Calculated properties

Task: estimate the r2SCAN meta-GGA result for the lanthanum chromium silicide LaCr2Si2 in I4/mmm.
Answer: cell volume 187.1 Å³ and number of atoms in the cell 10

Q: What does r2SCAN+U give for Cs8Mo3O12(AsO4) in P1?
A: The cell volume (Z = 1) is 647.4 Å³ and the volume per atom is 23.12 Å³.

Task: estimate the r2SCAN meta-GGA result for the cesium lithium germanide CsLiGe2 in Fd-3m.
Answer: cell volume 2007 Å³ and number of formula units Z 16

Task: estimate the r2SCAN meta-GGA result for barium zinc fluoride in I4_1/a.
Answer: cell volume (24 atoms) 399.1 Å³

Task: estimate the SevenNet-l3i5 (machine-learned potential) result for ZnHfO3 in R3c.
Answer: cell volume (hexagonal axes, Z = 6) 356.6 Å³ and volume per atom 11.89 Å³

Task: estimate the optB88-vdW result for the Ni-Cu-Zn compound NiCu2Zn3 in P4/mmm.
Answer: cell volume (Z = 1) 76.27 Å³

Task: estimate the DFT (PBEsol) result for the lanthanum lutetium iridium sulfide LaLu5IrS2 in Amm2.
Answer: cell volume (18 atoms) 397.1 Å³

Task: estimate the PET-MAD-S 1.6 (machine-learned potential) result for the zinc gallium selenide Zn3Ga2Se6 in R3.
Answer: cell volume (hexagonal axes, Z = 3) 790.6 Å³

Task: estimate the PET-OMat-S (machine-learned potential) result for the Co-Mn-Al-Ni compound Co3Mn2Al2Ni in P-4m2.
Answer: cell volume 93.42 Å³ and number of formula units Z 1

Task: estimate the SevenNet-0 (machine-learned potential) result for InGaN2 in P63mc.
Answer: cell volume 104.7 Å³ and number of atoms in the cell 8

Task: estimate the MS-PBEl result for the Ba-Ag-Sn compound BaAg2Sn2 in Fmmm.
Answer: cell volume 536.3 Å³ and number of formula units Z 4

Task: estimate the r2SCAN meta-GGA result for MnPdAl in P4/mmm.
Answer: cell volume 87.60 Å³ and number of atoms in the cell 6